{"formula": "NbK5O4Cl2", "sg": "No. 38", "xc": "r²SCAN", "V/N [Å3/atom]": 23.1}
{"formula": "ZrSc", "sg": "No. 62", "xc": "r²SCAN", "modulus of rigidity (G) [GPa]": 42.8, "elastic modulus (E) [GPa]": 108, "Poisson's ratio ν": 0.26, "D_calc [g/cm^3]": 4.74, "hydrostatic bulk modulus [GPa]": 75.6, "universal elastic anisotropy (AU)": 0.03}
{"formula": "cuprite cuprous oxide", "case": "zinc-nitrogen pair (Zn_Cu–N_O)", "xc": "HSE", "binding energy (Fermi energy at the valence band edge, positive if bound) [eV]": 0.27, "binding energy (Fermi energy at mid-gap, positive if bound) [eV]": 0.93, "binding energy (Fermi energy at the conduction band edge, positive if bound) [eV]": 0.26, "binding energy (neutral defects, positive if bound) [eV]": 1.69}
{"formula": "Dy2OS2", "sg": "No. 62", "case": "dysprosium-site magnesium (Mg_Dy), crystallographic site 4c, frac. coords. [0.16, 0.25, 0.76]", "xc": "r²SCAN with HSE06 band edges", "remark": "further charges may be stable", "number of unpaired electrons outside 4f shells in charge state 0": 1, "number of unpaired electrons outside 4f shells in charge state -1": 0.00}
{"formula": "CuBa2F6", "sg": "No. 64", "xc": "r²SCAN", "specific heat at constant volume at 298 K [J/(g K)]": 0.447}
{"formula": "Ca2SnPb3Te6", "sg": "C2", "xc": "evGW@r²SCAN", "calculated band gap [eV]": 1.25}
{"formula": "Mn2K3O8", "sg": "No. 166", "xc": "r²SCAN+U", "Im ε_inter at ħω = 0.5 eV": 1.2, "Im ε_inter at ħω = 0.75 eV": 0.16, "Im ε_inter at ħω = 1 eV": 0.00, "Im ε_inter at ħω = 1.25 eV": 0.00, "Im ε_inter at ħω = 1.5 eV": 0.00, "Im ε_inter at ħω = 2 eV": 0.40}
{"formula": "HgMg2Se3", "sg": "No. 9", "xc": "r²SCAN + spin-orbit coupling", "electrical conductivity per relaxation time σ/τ of the undoped material in its most conductive direction at 900 K [×10¹⁸ per Ω m s]": 0.00022, "undoped σ/τ along the second-best conducting axis at 900 K [×10¹⁸ per Ω m s]": 0.00018, "intrinsic conductivity per relaxation time σ/τ at 900 K along the least conductive axis [×10¹⁸ per Ω m s]": 0.00017}
{"formula": "CuNiTa", "sg": "No. 187", "xc": "r²SCAN", "abs(CQ) for Ni [MHz]": 9.00, "highest Ni NQR frequency [MHz]": 4.50, "main component Vzz of the EFG tensor at Cu [×10²¹ V/m²]": 5.26, "electric field gradient asymmetry η at the copper nucleus": 0.00, "abs(CQ) for Cu [MHz]": 28.0, "highest Cu NQR frequency [MHz]": 14.0}
{"formula": "NiZrHfSi2", "sg": "No. 12", "xc": "r²SCAN", "C11 [GPa]": 263, "C12 [GPa]": 136, "C13 [GPa]": 117, "C22 [GPa]": 260, "C23 [GPa]": 114, "C33 [GPa]": 271}
{"formula": "(O2)Bi2F7", "sg": "C2/m", "xc": "r²SCAN+rVV10", "V/N [Å3/atom]": 21.3}
{"formula": "SrBaS2O8", "sg": "No. 148", "xc": "PBEsol0+SOC", "lowest optical phonon frequency at Γ (imaginary shown as negative) [cm⁻¹]": 69.55}
{"formula": "cubic HfW2(100) on α-Bi2Ti4O11(100)", "xc": "r²SCAN+rVV10 with HSE06 band edges", "remark": "this method failed a lab check: a barrier's change between two metals on one substrate", "n-type Schottky barrier height [eV]": 0.41, "p-type Schottky barrier height [eV]": 3.15}
{"formula": "melt-quenched amorphous Sb17Se73S10", "xc": "r²SCAN+rVV10", "remark": "a learned potential made the glass", "material density [g/cm^3]": 4.47}
{"formula": "MnGdCsSe3", "sg": "No. 63", "xc": "r²SCAN+rVV10", "Cs root mean square displacement (1D RMSD) at 0 K [Å]": 0.050, "Gd root mean square displacement (1D RMSD) at 0 K [Å]": 0.037, "Mn root mean square displacement (1D RMSD) at 0 K [Å]": 0.049, "Se root mean square displacement (1D RMSD) at 0 K [Å]": 0.045}
{"formula": "IrLaPN", "sg": "No. 129", "xc": "r²SCAN", "mean net atomic charge of La from Bader analysis [e]": 1.73, "mean net atomic charge of Ir from Bader analysis [e]": -0.51, "mean net atomic charge of P from Bader analysis [e]": 0.77, "mean net atomic charge of N from Bader analysis [e]": -1.99}
{"formula": "USiS", "sg": "No. 129", "case": "+1.6% equibiaxial strain in (001)", "xc": "r²SCAN", "magnetic moment [μB per atom]": 0.75}
{"formula": "CuIrO4", "sg": "No. 109", "xc": "r²SCAN", "density of states within about 0.4 eV of the Fermi energy [states/eV per atom]": 0.556}
{"formula": "Ga2Mg3Se6", "sg": "No. 5", "case": "bands: hse06, direction: fastest, kelvin: 300, field: 100, length: 50, alpha: 3.04", "xc": "ensemble Monte Carlo (on r²SCAN's valleys corrected by HSE06, with an input set by hand)", "remark": "with an input chosen by hand", "average electron transit velocity for the first 50 nm traveled in a 100 kV/cm field [10⁷ cm/s]": 1.38, "electron mobility parallel to the electric field (Monte Carlo) [cm2/V·s]": 330}
{"formula": "CuLaS2", "sg": "No. 14", "case": "lanthanum self-interstitial (La_i), defect formation energy minimized over growth conditions", "xc": "r²SCAN with HSE06 band edges", "formation energy at the VBM for charge state +3 [eV]": 0.95, "formation energy at the VBM for charge state +2 [eV]": 2.37, "formation energy at the VBM for charge state 0 [eV]": 6.15, "formation energy at the VBM for charge state -1 [eV]": 8.19, "formation energy at the VBM for charge state -2 [eV]": 10.67}
{"formula": "rhenium(0001)/hafnium carbide (001) (rock salt structure) interface", "xc": "r²SCAN+rVV10", "ideal work of separation [J/m²]": 3.67, "work of adhesion (capped at twice the metal surface energy) [J/m²]": 3.67, "θc [deg]": 81.6, "interfacial spacing d [Å]": 2.28}
{"formula": "LuRbS2", "sg": "No. 166", "case": "conduction electrons", "xc": "HSE06 + spin-orbit coupling", "Seebeck coefficient (1e+18 cm⁻³ doping, 600 K) [μV K⁻¹]": -611, "Seebeck coefficient (1e+19 cm⁻³ doping, 600 K) [μV K⁻¹]": -414, "Seebeck coefficient (1e+20 cm⁻³ doping, 600 K) [μV K⁻¹]": -222, "Seebeck coefficient (1e+21 cm⁻³ doping, 600 K) [μV K⁻¹]": -75}
{"formula": "Ga2ZnIr4Fe", "sg": "No. 123", "xc": "vdW-DF2", "remark": "doubtful: it includes the strain energy of another functional's geometry", "ΔHf [eV per atom]": -0.06}
{"formula": "Pnnm InS(101) on I-42d AgAlSe2(103)", "xc": "r²SCAN+rVV10 with HSE06 band edges", "VBM of InS relative to AgAlSe2 [eV]": -0.0219, "CBM of InS relative to AgAlSe2 [eV]": -0.446}